Calculated properties

Formula  Symmetry  Case  Theory  Lowest optical phonon frequency at Γ (imaginary shown as negative) [1/cm]
monoclinic MoW4Nb  C2/m  -  DFT-HSE06  155.8
rhombohedral SnPb3MgS5  R3m  -  PET-OMAD-S (machine-learned potential)  33.95
cubic ZnPd7  Fm-3m  -  PET-MAD-S 1.6 (machine-learned potential)  63.84
cubic InNi2  Fd-3m  fixed Cu2In cell  DFT-r2SCAN  73.36
tetragonal BiCu2LaO2S2  P4mm  -  DFT-HSE06  47.01
Sc3HfTi2P6  C2/m  -  PET-OMAD-S (machine-learned potential)  111.0
ScY2LuO6  P3m1  -  MACE-MPA-0 (machine-learned potential)  71.70
orthorhombic ordered In0.75Ga0.25As  Pmm2  -  DFT-PBEsol  46.99